crystal	symmetry	functional	result
monoclinic LiInP<sub>2</sub>O<sub>7</sub>	No. 4	DFT-r2SCAN	Fröhlich coupling constant α for electrons 2.45; electron polaron binding energy 173 meV; polaron-renormalized electron effective mass 0.89 m_e; average LO phonon energy 68 meV
HfTa2Se6	C2/m	DFT-HSE06	calculated bandgap 0.00 eV